When PbAu2O2 [C2/c] is calculated with HSE06, the calculated smallest direct gap is 1.71 eV. We ran vdW-DF-cx on half-Heusler ScNiSb [F-43m] (under biaxial strain of +0.75% in the (001) plane) and found that its strain energy is 1.565 meV per atom and its average in-plane stress (tensile positive) is 1.756 GPa. We ran DD-r2SCANH with spin-orbit coupling on trigonal CaLu2O2F4 [P-3m1] and found that its calculated band gap is 8.66 eV. When tetragonal LiCoAl5 [P4/mmm] is calculated with r²SCAN, the r2SCAN square-wire resistivity ρ (w = 8 nm, T = 300 K) is 24.2 uOhm cm. We ran optB88-vdW on tetragonal YNbO4 [P-4m2] and found that its min. optical phonon freq. at Γ (imag. as negative) is -197.5 1/cm. We ran SevenNet-l3i5 (machine-learned potential) on tetragonal CaCuS2 [P4/mmm] and found that its min. optical phonon freq. at Γ (imag. as negative) is 36.88 1/cm. When cubic Mg2Ge (pressurized to 1.5 GPa) is calculated with PBEsol, the cell parameter a is 6.306 Å, the ρ_calc is 3.212 g/cm^3, the average nearest-neighbour interatomic distance is 2.730 Å, the shortest Mg nearest-neighbour distance is 2.730 Å, the maximum distance from Mg to its first-shell neighbors is 2.730 Å and the volumetric strain is -2.656 %. Experiment gives Mg2Ge (Fm-3m) at ambient pressure a = 6.38 Å (300 K). Experiment gives Mg2Ge (cubic, Fm-3m) at ambient pressure a density of 3.09 g/cm³. When rhombohedral AcN [R3m] is calculated with r2SCAN+rVV10, the ρ_calc is 9.50 g/cm^3 and the cohesive energy per atom is 5.68 eV per atom.